Simulation summary

Calculations on intermetallic Ru2CuAl [P2/m] with OFR2 yield a unit cell volume of 52.56 Å³ and a number of atoms in the cell of 4.
Calculations on scandium niobium oxide (ScNbO4) [Pnc2] with PBEsol yield a unit cell volume (Z = 2) of 138.5 Å³.
Calculations on intermetallic WTiRuNi [Pmmm] with SCAN yield a cell volume V of 54.27 Å³, a number of atoms in the cell of 4 and a volume per atom of 13.57 Å³.
Calculations on Ge5S2Se3 [Immm] with MACE-MPA-0 (machine-learned potential) yield a unit-cell volume of 435.3 Å³ and a number of formula units Z of 2.
With vdW-DF2, we obtain for HfReSe3Te [P3m1] a unit-cell volume of 166.1 Å³ and a number of formula units Z of 1.
With MACE-MPA-0 (machine-learned potential), we obtain for zinc-blende CdSe [F-43m] a conventional cell volume of 242.4 Å³, a number of atoms in the cell of 8 and a volume per atom of 30.30 Å³.
Calculations on yttrium manganese germanide (YMnGe) [P4/nmm] with r2SCAN yield a unit cell volume of 120.2 Å³, a number of atoms in the cell of 6 and a volume per atom of 20.03 Å³.
Calculations on intermetallic Fe9AuSn2 [Cmmm] with MACE-MPA-0 (machine-learned potential) yield a volume of the unit cell of 331.1 Å³ and a number of atoms in the cell of 24.
Calculations on cobalt iridium germanide (CoIr3Ge4) [Pm] with r2SCAN yield a unit cell volume of 120.1 Å³ and a number of atoms in the cell of 8.
Calculations on yttrium scandium nitride (YScN2) [P4/mmm] with PBEsol yield a volume of the unit cell (4 atoms) of 51.30 Å³ and a volume per atom of 12.83 Å³.
Calculations on calcium bismuth iodide (Ca3Bi2I6) [R-3m] with r2SCAN+rVV10 yield a unit-cell volume (hexagonal axes) of 1318 Å³ and a number of atoms in the cell of 33.
Calculations on Sr6Al2O [Fm-3m] with HSE06 yield a unit cell volume of 1199 Å³ and a number of formula units Z of 4.
With SevenNet-0+D3(BJ) (machine-learned potential), we obtain for lithium zirconium oxide (Li2ZrO3) [Cmmm] a unit cell volume of 129.9 Å³ and a number of formula units Z of 2.
With r2SCAN, we obtain for intermetallic Y11Pd4Zn9 [Cmmm] a unit-cell volume of 1052 Å³, a number of atoms in the cell of 48 and a volume per atom of 21.92 Å³.
Calculations on intermetallic LaMnGa [P-62m] with r2SCAN yield a unit cell volume (Z = 3) of 211.9 Å³ and a volume per atom of 23.54 Å³.
Calculations on MgCoPI [Pmm2] with LDA yield a conventional cell volume (4 atoms) of 94.29 Å³.